With r²SCAN+rVV10, we obtain for La₆Si₂BiTe₃ (space group C2/m, No. 12) a formation energy relative to the convex hull of 14 meV/atom, a cohesive energy Ec of 5.21 eV per atom, an electronic density of states at the Fermi level N(EF) of 0.24 per eV per atom, a bare electronic specific heat coefficient γ of 6.8 mJ/(mol K²), a calculated density of 6.15 g/cc and a spin-orbit-corrected formation energy per atom of -1.451 eV per atom.

With DFT (r2SCAN), we obtain for Fe2Sb3 (space group R-3c) a formation energy relative to the convex hull of 109 meV/atom, a cohesive energy Ec of 3.28 eV per atom, an electronic density of states at the Fermi level N(EF) of 0.53 per eV per atom, a bare electronic specific heat coefficient γ of 6.30 mJ/(mol K²), a calculated density of 7.59 g/cc and a spin-orbit-corrected formation energy per atom of 0.111 eV per atom.

Calculations on Ba₃Se₂Te (space group P3̄m1, No. 164) with DFT (r2SCAN) yield an entropy at 298.15 K of 283.92 J/(mol K).

Calculations on CoPt₂Pd (space group P4/mmm, No. 123) with PBEsol+DMFT yield an electronic heat capacity coefficient of 51.44 mJ/(mol K²).

Calculations on RhPd₁₅Cu₄ (space group P4/mmm, No. 123) with DFT (r2SCAN) yield a formation energy relative to the convex hull of 17 meV/atom, a cohesive energy Ec of 4.16 eV per atom, an electronic density of states at the Fermi level N(EF) of 1.06 per eV per atom, a bare electronic specific heat coefficient γ of 50.0 mJ/(mol K²) and a calculated density of 11.37 g/cc.

Calculations on Ni-substituted Cu₃Sn (3 of 30 Cu sites) with DFT (r2SCAN) yield a (V_compound − V_elements)/V_elements of -10.1 %, a formation energy of -0.0192 eV/atom and an energy relative to the lowest-energy decomposition products of 0.040 eV/atom.

With r²SCAN+U, harmonic, at constant volume, we obtain for Li5CuO3 (space group Imm2) a r2SCAN+U harmonic constant-volume heat capacity at 298 K of 167.4 J/(mol K).

Calculations on Zr₆O (space group P3̄1c, No. 163) with DFT (r2SCAN) yield a formation energy relative to the convex hull of 0.0 meV/atom, a cohesive energy Ec of 6.16 eV per atom, an electronic density of states at the Fermi level N(EF) of 0.43 per eV per atom, a bare electronic specific heat coefficient γ of 7.14 mJ/(mol K²) and a calculated density of 6.54 g/cc.